Simulation summary

GFN1-xTB (tight binding) predicts that BiGa2Al3As6 (P3m1) has a unit-cell volume of 289.7 Å³, a number of formula units Z of 1 and a volume per atom of 24.14 Å³.
r2SCAN+rVV10 predicts that Ge3Te4 (R-3m) has a unit-cell volume (hexagonal axes, Z = 3) of 576.3 Å³.
DFT-PBEsol gives TaNi2Si2 (I4/mmm) a unit-cell volume (Z = 2) of 125.9 Å³.
DFT-PBEsol gives Li2AcGaSe3S (Cm) a unit-cell volume of 359.7 Å³, a number of atoms in the cell of 16 and a volume per atom of 22.48 Å³.